Q: What does r2SCAN+rVV10 with HSE06 band edges give for C4H4BrN2NaO3 (space group C2/c, #15) (remark: only lower bounds)?
A: The n-type Fermi-level limit below the conduction band edge is 1.76 eV.

Q: What does r2SCAN with HSE06 band edges give for CaCuSF (space group P4/nmm, #129)?
A: The n-type Fermi-level limit below the conduction band edge is 1.93 eV.

Q: What does r2SCAN+rVV10 with HSE06 band edges give for AuSeO3 (space group P-1, #2)?
A: The n-type Fermi-level limit below the conduction band edge is 0.65 eV.